Calculated properties

crystal & method & result \\
\hline
TaN(10$\bar{1}$0) (P$\bar{6}$2m)/monoclinic Sc$_2$Si$_2$O$_7$(110) interface & r2SCAN+rVV10 & shortest distance across the interface 2.00 Å; interfacial dipole 0.10 eV \\
tetragonal Ti$_5$Te$_4$(100)/rhombohedral LaCuO$_2$(11$\bar{2}$0) interface & r2SCAN+rVV10 & shortest distance across the interface 1.88 Å; interfacial dipole 1.88 eV \\
P-62m TaN(11-20) on P-4m2 InGaSb2(001) [zincblende (100)] & r2SCAN+rVV10 & shortest distance across the interface 1.95 Å \\
tetragonal CrO$_2$(110)/cubic SiC$_2$N$_4$(100) interface & r2SCAN+rVV10 & shortest distance across the interface 1.63 Å; interfacial dipole -1.67 eV \\
hexagonal Nb$_3$Te$_4$(10$\bar{1}$0)/rhombohedral Bi$_2$Te$_3$(0001) interface & r2SCAN+rVV10 & shortest distance across the interface 2.93 Å \\
hexagonal CrSb(0001)/tetragonal HfO$_2$(101) interface & r2SCAN+rVV10 & shortest distance across the interface 2.00 Å; interfacial dipole 0.51 eV \\
cubic BaS(100)/SiO$_2$(001) (P4$_1$2$_1$2) interface & r2SCAN+rVV10 & shortest distance across the interface 2.09 Å \\
orthorhombic W$_2$C(101)/cubic K$_2$SnCl$_6$(111) interface & r2SCAN+rVV10 & shortest distance across the interface 2.45 Å; interfacial dipole 0.21 eV \\
cubic Co$_2$MnGe(111)/rhombohedral Ge$_4$As$_2$Te$_7$(0001) interface & r2SCAN+rVV10 & shortest distance across the interface 2.54 Å; interfacial dipole -0.05 eV \\
Cmcm Ta3N5(001) on Fd-3m Si(111) & r2SCAN+rVV10 & shortest distance across the interface 1.77 Å \\
cubic Au(100)/cubic ScF$_3$(100) interface & r2SCAN+rVV10 & shortest distance across the interface 2.80 Å; interfacial dipole 0.0730 eV \\
orthorhombic CdP$_2$(100)/orthorhombic Bi$_2$SiO$_5$(100) interface & r2SCAN+rVV10 & shortest distance across the interface 2.29 Å; interfacial dipole -1.25 eV \\
hexagonal WB$_2$(0001)/monoclinic LuNbO$_4$(110) interface & r2SCAN+rVV10 & shortest distance across the interface 2.12 Å; interfacial dipole 2.43 eV \\
Pmmn Cu3Al(001) on I-42d ZnGeP2(110) & r2SCAN+rVV10 & shortest distance across the interface 2.21 Å; interfacial dipole -0.17 eV \\
hexagonal Ru(0001)/orthorhombic Sr$_3$SiO(100) interface & r2SCAN+rVV10 & shortest distance across the interface 2.42 Å; interfacial dipole 3.02 eV \\
cubic LaZn(110)/hexagonal ZrTe(10$\bar{1}$1) interface & r2SCAN+rVV10 & shortest distance across the interface 2.85 Å; contact potential across the interface -0.10 eV \\